Computed values

revTPSS gives skutterudite PrRu₄P₁₂ (remark: 4f moments left out) a net moment of 0.00 μB/formula unit.
SCAN+rVV10 predicts that ScBi₃Ru₂O₉ (space group C2/m) (remark: another spin order may be lower) has a net moment per formula unit of 2.29 μB.
r²SCAN gives CoSi₃₁B₁₆P₁₆ (space group C2) (remark: the magnetic order is undecided) a total spin moment of 1.00 μB per formula unit.
r²SCAN+rVV10 gives La₇Te₈ (space group Cmcm) a total magnetic moment of 0.00 μB/formula unit.
PBE gives YFe2Co2Ge2 (space group Pnnm) (remark: another spin order may be lower) a magnetic moment of 6.48 μB/formula unit.
r²SCAN predicts that ThRhP (space group P3̄m1) has a total spin moment of 0.00 μB per formula unit.
r²SCAN gives glaserite-type Na₃FeP₂O₈ (remark: other calculations of this phase find no net moment) a magnetic moment per formula unit of 5.00 μB.
HSE06+D3 predicts that CaCuTeI (space group P3̄m1) has a magnetic moment per formula unit of 0.00 μB.
r²SCAN+rVV10 predicts that HfPtSb (space group F-43m) has a total magnetic moment of 0.00 μB per formula unit.
PBE gives ZrCr6Ga2Al4 (space group Immm) a total magnetic moment of 0.00 μB per formula unit.
PBE gives Pb2MnO4 (space group Fmmm) a total spin moment of 0.00 μB/formula unit.
r²SCAN gives Na₆CrO₄(O₂)₂ (space group P31m) a magnetic moment per formula unit of 0.00 μB.
r²SCAN predicts that Mn4BeAlB4 (space group Pmmm) has a total spin moment of 0.00 μB per formula unit.
PBE gives SrPtGe (space group P63/mmc) a magnetic moment of 0.00 μB per formula unit.
r²SCAN gives Y₂Mg₂O₅ (space group Pnnm) a magnetic moment of 0.00 μB per formula unit.
PBEsol+SOC gives CsMnBr₃ (space group P6₃/mmc) (remark: not the ground state) a net moment per formula unit of 5.00 μB.